Computed values

Q: What does r²SCAN give for ruthenium-99 Mössbauer spectra of Ru6Ta5Ti (space group #71)?
A: The average Mössbauer isomer shift (IS) referenced to ruthenium metal is 0.01 mm/s.

Q: What does r²SCAN give for Sr4Mn3Ge3O15 (space group P63/m)?
A: The T_Curie is 176 K.

Task: estimate the r2SCAN+rVV10 result for amorphous 67.1SiO2-22La2O3-11MgO (mol%) (remark: a learned potential made the glass).
Answer: ⟨Z*⟩ of La 3.96 e, ⟨Z*⟩ of Mg 2.10 e, ⟨Z*⟩ of O -1.94 e and ⟨Z*⟩ of Si 3.20 e

Q: What does LDA give for HO3ScSr2 (space group #107) (remark: doubtful: it includes the strain energy of another functional's geometry)?
A: The formation energy per atom is -2.91 eV atom⁻¹.

Task: estimate the r²SCAN result for C3Ga2V5 (space group #166).
Answer: first-neighbor distance r(V–C) 1.99 Å and first-neighbor distance r(V–Ga) 2.69 Å

Q: What does r²SCAN give for AlGa2Mg2 (space group #127)?
A: The bulk modulus is 61 GPa.

Q: What does PBEsol, with HSE06's band energies give for MgS (space group #216) (carriers: both)?
A: The ambipolar carrier mobility is 16.2 cm²/Vs.

Q: What does r2SCAN+U give for F2FeO8P2V (space group #2)?
A: The E(VB) − E(VB−1) in the spin channel of the valence-band maximum is 0.17 eV.

Task: estimate the r2SCAN+rVV10 result for Cl2GeY2 (space group #164).
Answer: elastic stiffness C11 93.1 GPa, elastic stiffness C12 25.6 GPa, elastic stiffness C13 16.2 GPa, elastic stiffness C33 31.5 GPa, elastic stiffness C44 13.9 GPa and elastic stiffness C14 0.1 GPa

Q: What does r²SCAN give for the (001) surface of baddeleyite-type TiO2 (space group P21/c) (ending in O over O and Ti)?
A: The theoretical surface electronic gap is 2.70 eV.

Task: estimate the r2SCAN+rVV10 result for amorphous Ti57Ta23Pb12Si8 oxide (remark: a learned potential made the glass).
Answer: dens. 5.62 g cm⁻³

Q: What does r²SCAN give for Co6NiRh (space group #38)?
A: The formation energy per atom is 0.01 eV atom⁻¹.

Q: What does r²SCAN give for ordered Sr0.5Ca0.5Pt2 (space group #216)?
A: The perceptual lightness L* is 81, the a* value is -3, the CIE 1976 b* coordinate is 10 and the colour coordinate C* (CIELAB) is 10.

Q: What does r²SCAN give for Y3Rh3In2Sn (space group Amm2)?
A: The elastic stiffness C11 is 126 GPa, the elastic stiffness C12 is 95.2 GPa, the elastic stiffness C13 is 93.8 GPa, the elastic stiffness C22 is 144 GPa, the elastic stiffness C23 is 97.6 GPa and the elastic stiffness C33 is 139 GPa.

Task: estimate the SG4 result for a neutral H interstitial in HfNbTi3C5 (space group R3m) (40-atom cell, from the pure elements) (remark: doubtful: it includes the strain energy of another functional's geometry).
Answer: E_form 0.62 eV

Q: What does r²SCAN give for YZnSn (space group P63/mmc)?
A: The unscreened Drude plasma energy is 2.22 eV, the lowest of the three principal unscreened plasma energies is 1.66 eV, the energy of the lowest-lying plasmon is 13.73 eV, the solar absorptance αs (opaque) is 47 %, the T_vis of a 10 nm film is 21 % and the spectral width of the hyperbolic regime is 0.01 eV.